* Co5 Fe3 Li8 O16 (P2/m, #10): r2SCAN+U magnetization M 0.0 μB/atom
* Ga5 Np1 Rh1 (P4/mmm, #123): r2SCAN+rVV10 magnetization M 0.0 μB/atom
* Al3 Ba2 Fe1 O8 (P3, #143): HSE06 hybrid DFT magnetization M 0.4 μB/atom
* Al2 As4 Ca1 Ga2 (P3̄m1, #164): r2SCAN meta-GGA magnetization M 0.0 μB/atom
* Ag1 Co1 Nb4 W2 (R3̄m, #166), on the lattice of Nb4W2CoCu: HSE06 hybrid DFT magnetization M 0.2 μB/atom
* Al2 F6 Mo1 Na1 (Fm3̄m, #225): optB86b-vdW magnetization M 0.3 μB/atom
* Co3 Rh3 V2 (Pmmm, #47): r2SCAN meta-GGA magnetization M 0.4 μB/atom
* (100)-oriented Fe2 Ga1 Ni1 surface (I4/mmm, #139), 5.2 Å film: DFT-LDA magnetization M 1.3 μB/atom
* Ru4 Ti1 V3 (Im3̄m, #229): r2SCAN meta-GGA magnetization M 0.3 μB/atom
* Cs3La2PuS6 (C2/m): r2SCAN+rVV10 magnetization M 0.4 μB/atom
* ilmenite FeTiO3 (R-3): HSEsol magnetization M 0.8 μB/atom
* delafossite AgGaO₂ (R3̄m, #166): r2SCANh magnetization M 0.0 μB/atom
* Cl8 Hg2 Pu1 (P1̄, #2): r2SCAN+rVV10 magnetization M 0.4 μB/atom
* Mg3 O4 Zn1 (Pm3̄m, #221): HSE06 hybrid DFT magnetization M 0.0 μB/atom
* Ge1 V7 (I4/mmm, #139): r2SCAN meta-GGA magnetization M 0.0 μB/atom
* Ir4 Mn1 (C2/m, #12), at 8 GPa: PBEsol+SOC magnetization M 0.0 μB/atom
* Au2 Be2 Y1 (P4/nmm, #129): DFT (PBEsol) magnetization M 0.0 μB/atom
* Ti3FeCo2 (P4/mmm): r2SCAN meta-GGA magnetization M 0.3 μB/atom
* Al1 As4 Ca3 La1 (P4̄3n, #218): r2SCAN meta-GGA magnetization M 0.0 μB/atom
* Cr2 Hf3 In3 (Immm, #71), spins ferromagnetic: vdW-DF-cx magnetization M 0.5 μB/atom
* Cu1 Fe1 O5 Sr1 Y1 (P4mm, #99): r2SCAN+U magnetization M 0.0 μB/atom
* LaUTiO6 (P-31c): r2SCAN+U magnetization M 0.1 μB/atom
* Cu1 Rh2 Zn1 (P4/mmm, #123): r2SCAN meta-GGA magnetization M 0.2 μB/atom
* K3Ce3GeS8 (R-3m): r2SCAN+rVV10 magnetization M 0.1 μB/atom